At the r2SCAN+rVV10 with HSE06 band edges level, the Mo (111)/ZnGeO3 (0001) interface (remark: this method failed a lab check: a barrier's change between two metals on one substrate) shows a barrier height ΦBn of 0.586 eV and a barrier height ΦBp of 3.88 eV.